First-principles data

We ran DFT (r2SCAN) on Os3Al3Ge2 (space group P4/mmm) and found that its ρ_calc is 11.83 g/cm³, its E_coh per atom is 5.65 eV/atom and its DOS at the Fermi level is 0.135 per eV per atom.
When CdZn4Te4S (space group Imm2) is calculated with r²SCAN with spin–orbit coupling, the relaxation-time-normalized electrical conductivity of the undoped crystal parallel to the a axis at 900 K is 0.00077 ×10¹⁸ per Ω m s, the intrinsic σ/τ along b at 900 K is 0.00057 ×10¹⁸ per Ω m s and the ratio of c-axis electrical conductivity to relaxation time at 900 K without doping is 0.00068 ×10¹⁸ per Ω m s.
We ran r²SCAN+rVV10 on the (001) surface of BiAlS3 (space group P21/c) (ending in Bi over S and S, from the bulk band edges) and found that its E_vac − E_VBM is 5.08 eV.
We ran DFT-PBEsol on In3YSb2Te6 (space group Cm) and found that its frequency of the lowest Γ-point optical mode (negative values denote imaginary frequencies) is 38.84 cm-1.